Computed values

formula & space group & method & remark & result \\
\hline
SnSbBS4 & P21 & r2SCAN and r2SCAN+rVV10 & signs depend on the cell's orientation & EO coefficient r41 0.26 pm/V; EO coefficient r32 -0.14 pm/V \\
CdZnSe2 & Pmn21 & r2SCAN and r2SCAN+rVV10 & signs depend on the cell's orientation & EO coefficient r33 3.14 pm/V; EO coefficient r13 -1.55 pm/V; EO coefficient r23 -1.47 pm/V; EO coefficient r51 -1.44 pm/V; EO coefficient r42 -1.35 pm/V \\
ZnGeAsP & I212121 & DFT (r2SCAN) & signs depend on the cell's orientation & EO coefficient r63 -3.18 pm/V; EO coefficient r41 -3.16 pm/V; EO coefficient r52 -3.08 pm/V \\
ZnInF4 & P1 & DFT (r2SCAN) & signs depend on the cell's orientation & EO coefficient r63 -0.27 pm/V; EO coefficient r42 0.21 pm/V; EO coefficient r31 0.19 pm/V; EO coefficient r22 0.19 pm/V; EO coefficient r23 -0.14 pm/V; EO coefficient r51 0.09 pm/V \\
γ-InSe & R3m & r2SCAN and r2SCAN+rVV10 & signs depend on the cell's orientation & EO coefficient r22 -3.00 pm/V; EO coefficient r33 -1.05 pm/V; EO coefficient r51 0.16 pm/V; EO coefficient r13 0.04 pm/V \\
cubic yttrium oxyfluoride & F-43m & DFT (r2SCAN) & signs depend on the cell's orientation & EO coefficient r41 -6.70 pm/V \\
CaScAlSiO6 & C2 & DFT (r2SCAN) & signs depend on the cell's orientation & EO coefficient r32 0.55 pm/V; EO coefficient r43 0.53 pm/V; EO coefficient r22 0.35 pm/V; EO coefficient r63 0.19 pm/V; EO coefficient r52 0.12 pm/V; EO coefficient r61 0.06 pm/V \\
K3Cu(CN)4 & R3c & DFT (r2SCAN) & signs depend on the cell's orientation & EO coefficient r33 1.68 pm/V; EO coefficient r13 -1.51 pm/V; EO coefficient r22 1.19 pm/V; EO coefficient r51 -0.23 pm/V \\
HgCd2SeS2 & Cmc21 & r2SCAN and r2SCAN+rVV10 & signs depend on the cell's orientation & EO coefficient r33 8.24 pm/V; EO coefficient r23 -3.94 pm/V; EO coefficient r42 -3.17 pm/V; EO coefficient r13 -2.69 pm/V; EO coefficient r51 -2.69 pm/V \\
Cu3P11 & Cm & DFT (r2SCAN) & signs depend on the cell's orientation & EO coefficient r62 1.35 pm/V; EO coefficient r21 1.30 pm/V; EO coefficient r42 -0.91 pm/V; EO coefficient r11 -0.67 pm/V; EO coefficient r23 -0.65 pm/V; EO coefficient r33 -0.64 pm/V \\